Computed values

Within r²SCAN, Mg₂Rh₄GaSi (P4/mmm) is found to have a field gradient Vzz (Rh) of -0.80 ×10²¹ V/m², a field gradient's asymmetry (Rh) of 0.65, a field gradient Vzz (Ga) of 0.03 ×10²¹ V/m² and a field gradient Vzz (Si) of 0.00 ×10²¹ V/m².
Within SCAN, TaV₂N₃ (R32) is found to have an energy of formation of -1.33 eV/atom.
RbPbCuCl₆ (C2) was studied in r2SCAN+rVV10, where its nearest neighbours (Cu–Cl) equals 2.27 Å, its nearest neighbours (Pb–Cl) equals 2.62 Å and its nearest neighbours (Rb–Cl) equals 3.21 Å.
Within r²SCAN, Zr₃Pd₄Bi₂Sb₂ (I-42m) (300 K) is found to have a lattice thermal conductivity of 6.3 W/(m K), an isotopically pure lattice thermal conductivity of 6.3 W/(m K), a lattice thermal conductivity in 100 nm grains of 3.0 W/(m K), a lattice thermal diffusivity of 3.7 mm²/s, an isochoric heat capacity of 1.69 MJ/(m³ K) and a heat capacity weighted anharmonic linewidth percent of frequency of 0.64.
Within r2SCAN+U, Li₂ZnCoF₆ (R3) is found to have an electrons per atom (filled shells, Zn 3d) of 10, a band centre from the valence band top (filled shells, Zn 3d) of -4.08 eV, an electrons per atom (filled shells, Co 3d) of 7.1, a band centre from the valence band top (filled shells, Co 3d) of -2.07 eV, an electrons per atom (filled shells, F 2p) of 5.8 and a band centre from the valence band top (filled shells, F 2p) of -3.87 eV.
BaNdCuO₂(BO₃) (P4bm) (600 K) was studied in r²SCAN, where its cubic forces at classical thermal displacements percent of harmonic equals 21, its four phonon percent of heat carrying phonons scattering equals 23 and its tunnelling percent of conductivity equals 26.
Within HSE06 + spin-orbit coupling, electrons in Rb₂Mg(H₂P₂O₇)₂·2H₂O (P-1) is found to have a highest power factor over relaxation time (300 K) of 3.0 ×10¹⁰ W/(m K² s), a highest power factor over relaxation time (600 K) of 8.3 ×10¹⁰ W/(m K² s) and a highest power factor over relaxation time (900 K) of 15 ×10¹⁰ W/(m K² s).
Within WC, LiNbO3-type zinc tin trioxide (R3c) (ε_[1-100] = +2.4%, uniaxial) is found to have a mean electron mass of 0.18 m_e.